crystal; symmetry; system; theory; result
β-Si3N4; P63/m; Mn on Si's site; the study of a defect (r²SCAN, along one configuration coordinate); "width of the defect's emission band at half its height, at 300 K 0.65 eV; defect's Huang-Rhys factor 7.2"
silicon dioxide (SiO2); Cm; B_Si center; the study of a defect (r²SCAN, along one configuration coordinate); "width of the defect's emission band at half its height, at 300 K 1.02 eV; defect's Huang-Rhys factor 35.2"
Cd2HgSe3; Cc; Ag_Cd center; the study of a defect (r²SCAN+rVV10, along one configuration coordinate); width of the defect's emission band at half its height, at 300 K 0.17 eV
O24Pb8Ti3Zr5; Pm; Sb_Ti center; the study of a defect (r²SCAN, along one configuration coordinate); "width of the defect's emission band at half its height, at 300 K 0.60 eV; defect's Huang-Rhys factor 10.8"
PZT 60/40 (Pb5Zr3Ti2O15); Cm; Al_Ti center; the study of a defect (r²SCAN, along one configuration coordinate); "width of the defect's emission band at half its height, at 300 K 0.60 eV; defect's Huang-Rhys factor 21.2"
B9MgN; R-3m; Fe_B center; the study of a defect (r²SCAN, along one configuration coordinate); "width of the defect's emission band at half its height, at 300 K 0.43 eV; defect's Huang-Rhys factor 5.0"
ordered CdTe0.25Se0.75; Pmm2; Bi_Te center; the study of a defect (r²SCAN+rVV10, along one configuration coordinate); "width of the defect's emission band at half its height, at 300 K 0.26 eV; defect's Huang-Rhys factor 14.3"